First-principles data

At the r2SCAN level, monoclinic bismuth phosphide BiP5 (No. 11) shows an α_s (opaque sample) of 53 %, a visible transmittance T_vis at a film thickness of 10 nm of 20 %, a spectral width of the hyperbolic regime of 0.00 eV and an average interband contribution to Im(ε) in the 800–2500 nm range of 7.2.
At the r2SCAN level, tetragonal CaSr2SiO (No. 123) shows an α_s (opaque sample) of 65 %, a visible transmittance T_vis at a film thickness of 10 nm of 42 %, a spectral width of the hyperbolic regime of 0.00 eV and an average interband contribution to Im(ε) in the 800–2500 nm range of 7.1.
At the r2SCAN+rVV10 level, trigonal SbS (No. 164) shows an α_s (opaque sample) of 53 %, a visible transmittance T_vis at a film thickness of 10 nm of 18 %, a spectral width of the hyperbolic regime of 0.00 eV and an average interband contribution to Im(ε) in the 800–2500 nm range of 7.8.
At the r2SCAN level, orthorhombic scandium aluminum tin nitride Sc4AlSnN (No. 63) shows an α_s (opaque sample) of 50 %, a visible transmittance T_vis at a film thickness of 10 nm of 31 %, a spectral width of the hyperbolic regime of 0.00 eV and an average interband contribution to Im(ε) in the 800–2500 nm range of 26.
According to r2SCAN, hexagonal strontium copper silicide SrCuSi (No. 187) has an α_s (opaque sample) of 40 %, a spectral width of the hyperbolic regime of 0.63 eV and an average interband contribution to Im(ε) in the 800–2500 nm range of 15.
At the r2SCAN+rVV10 level, tetragonal SrBa2SiO (No. 123) shows an α_s (opaque sample) of 63 %, a visible transmittance T_vis at a film thickness of 10 nm of 40 %, a spectral width of the hyperbolic regime of 0.00 eV and an average interband contribution to Im(ε) in the 800–2500 nm range of 11.
At the r2SCAN+U level, cubic Mn2Cm2O7 (No. 227) shows an α_s (opaque sample) of 74 %, a visible transmittance T_vis at a film thickness of 10 nm of 63 % and an average interband contribution to Im(ε) in the 800–2500 nm range of 4.4.
At the r2SCAN level, rhombohedral Y2CO (No. 166) shows an α_s (opaque sample) of 70 %, a visible transmittance T_vis at a film thickness of 10 nm of 52 %, a spectral width of the hyperbolic regime of 0.00 eV and an average interband contribution to Im(ε) in the 800–2500 nm range of 7.8.
At the r2SCAN level, cubic germanium monoselenide shows an α_s (opaque sample) of 33 %, a visible transmittance T_vis at a film thickness of 10 nm of 5 % and an average interband contribution to Im(ε) in the 800–2500 nm range of 31.
According to r2SCAN, Er3AlC (Pm-3m) has an α_s (opaque sample) of 54 %, a visible transmittance T_vis at a film thickness of 10 nm of 25 % and an average interband contribution to Im(ε) in the 800–2500 nm range of 18.
According to r2SCAN, Na2CoTe2F (P-3m1) has an α_s (opaque sample) of 64 %, a visible transmittance T_vis at a film thickness of 10 nm of 46 %, a spectral width of the hyperbolic regime of 0.00 eV and an average interband contribution to Im(ε) in the 800–2500 nm range of 6.4.
At the r2SCAN level, hexagonal Ti3RhIr2Ga3 intermetallic (No. 189) shows an α_s (opaque sample) of 45 %, a visible transmittance T_vis at a film thickness of 10 nm of 14 %, a spectral width of the hyperbolic regime of 0.00 eV and an average interband contribution to Im(ε) in the 800–2500 nm range of 20.
According to r2SCAN, tetragonal Hf2IrGa2 intermetallic (No. 128) has an α_s (opaque sample) of 49 %, a visible transmittance T_vis at a film thickness of 10 nm of 22 %, a spectral width of the hyperbolic regime of 0.00 eV and an average interband contribution to Im(ε) in the 800–2500 nm range of 23.
According to r2SCAN, VCoCuAl (F-43m) has an α_s (opaque sample) of 44 %, a visible transmittance T_vis at a film thickness of 10 nm of 24 % and an average interband contribution to Im(ε) in the 800–2500 nm range of 45.